Calculated properties

| Formula | Space group | Theory | Result |
|---|---|---|---|
| Nb₄CS₅ | C2/m, monoclinic | r²SCAN | permittivity at 633 nm (ε1) 12; permittivity at 633 nm (ε2) 19 |
| Hf4AuGeN2 | P-6m2 | r²SCAN | permittivity at 633 nm (ε1) -4.8; permittivity at 633 nm (ε2) 19 |
| lanthanum aluminum selenide La₅AlSe₄ | I4/m, tetragonal | r2SCAN+rVV10 | permittivity at 633 nm (ε1) 0.51; permittivity at 633 nm (ε2) 7.4 |
| samarium ruthenium germanide SmRu₂Ge₂ | I4/mmm, tetragonal | r²SCAN | permittivity at 633 nm (ε1) 4.6; permittivity at 633 nm (ε2) 17 |
| Ba-Pt-Sn compound Ba₂Pt₂Sn | Immm, orthorhombic | r²SCAN | permittivity at 633 nm (ε1) 1.2; permittivity at 633 nm (ε2) 17 |
| Hf-Ru-Ir compound Hf₄RuIr₃ | I4/mmm, tetragonal | r²SCAN | permittivity at 633 nm (ε1) 1.1; permittivity at 633 nm (ε2) 16 |
| YNi3Al2 | P6/mmm | r²SCAN | permittivity at 633 nm (ε1) -11; permittivity at 633 nm (ε2) 19 |
| Ti-Ga compound Ti₂Ga₃ | P4/m, tetragonal | r²SCAN | permittivity at 633 nm (ε1) 3.8; permittivity at 633 nm (ε2) 20 |
| La-Cu-In-Ga compound La₂Cu₄InGa₃ | P4̄m2, tetragonal | r²SCAN | permittivity at 633 nm (ε1) -4.1; permittivity at 633 nm (ε2) 14 |
| lanthanum tin antimonide LaSnSb₂ | C222₁, orthorhombic | r2SCAN+rVV10 | permittivity at 633 nm (ε1) 3.7; permittivity at 633 nm (ε2) 24 |
| cobalt ruthenium aluminum germanide CoRuAlGe | F4̄3m, cubic | r²SCAN | permittivity at 633 nm (ε1) 3.7; permittivity at 633 nm (ε2) 17 |
| BaCa2Zn | P4/mmm | r²SCAN | permittivity at 633 nm (ε1) -5.5; permittivity at 633 nm (ε2) 10 |
| Mg-Hf-Cu compound MgHfCu₂ | P4/mmm, tetragonal | r²SCAN | permittivity at 633 nm (ε1) -8.1; permittivity at 633 nm (ε2) 13 |
| Ba-Ag-Bi compound BaAg₂Bi₂ | I4/mmm, tetragonal | r2SCAN+rVV10 | permittivity at 633 nm (ε1) 3.3; permittivity at 633 nm (ε2) 12 |
| iron cobalt germanide Fe₃Co₄Ge₂ | P3̄m1, trigonal | r²SCAN | permittivity at 633 nm (ε2) 24 |
| Ag-In-Sn compound Ag₁₅InSn₄ | P4/mmm, tetragonal | r²SCAN | permittivity at 633 nm (ε1) -16; permittivity at 633 nm (ε2) 6.3 |
| Y-Sc-Al compound Y₂ScAl₂ | Immm, orthorhombic | r²SCAN | permittivity at 633 nm (ε1) -5.1; permittivity at 633 nm (ε2) 14 |
| Sc-Mg-Pd-In compound ScMgPd₄In₂ | R3̄m, rhombohedral | r²SCAN | permittivity at 633 nm (ε1) -3.1; permittivity at 633 nm (ε2) 12 |
| Y-Pd compound YPd | Pnma, orthorhombic | r²SCAN | permittivity at 633 nm (ε1) -3.1; permittivity at 633 nm (ε2) 14 |
| Mg-Ag-Au compound Mg₃AgAu | Pm3̄m, cubic | r²SCAN | permittivity at 633 nm (ε1) -26; permittivity at 633 nm (ε2) 10 |
| lithium gold antimonide LiAuSb | F4̄3m, cubic | r²SCAN | permittivity at 633 nm (ε1) -5.2; permittivity at 633 nm (ε2) 2.1 |
| calcium palladium platinum phosphide Ca₂Pd₂Pt₄P | I4/mmm, tetragonal | r²SCAN | permittivity at 633 nm (ε1) 0.22; permittivity at 633 nm (ε2) 17 |
| Y3Sn4 | Cmcm | r²SCAN | permittivity at 633 nm (ε1) 2.1; permittivity at 633 nm (ε2) 19 |
| strontium indium germanide Sr₂InGe | Amm2, orthorhombic | r²SCAN | permittivity at 633 nm (ε1) 6.5; permittivity at 633 nm (ε2) 18 |
| MgPd4Zn | C2/m | r²SCAN | permittivity at 633 nm (ε1) -7.3; permittivity at 633 nm (ε2) 14 |
| Ce-Pt compound CePt₅ | P6/mmm, hexagonal | r²SCAN | permittivity at 633 nm (ε1) -7.5; permittivity at 633 nm (ε2) 27 |
| HfTi5N6 | C2/m | r²SCAN | permittivity at 633 nm (ε1) -9.4; permittivity at 633 nm (ε2) 2.4 |
| LaNiIrSnP | P4/nmm | r²SCAN | permittivity at 633 nm (ε1) 0.51; permittivity at 633 nm (ε2) 16 |
| Au8Al2Sn | C2/m | r²SCAN | permittivity at 633 nm (ε1) -18; permittivity at 633 nm (ε2) 22 |
| Ni3Sn-type MoRh₃ | - | r²SCAN | permittivity at 633 nm (ε1) 5.5; permittivity at 633 nm (ε2) 58 |
| PtAu5 | Cmmm | r²SCAN | permittivity at 633 nm (ε1) -8.8; permittivity at 633 nm (ε2) 15 |
| NiZnGa | Pmmm | r²SCAN | permittivity at 633 nm (ε1) -3.7; permittivity at 633 nm (ε2) 9.0 |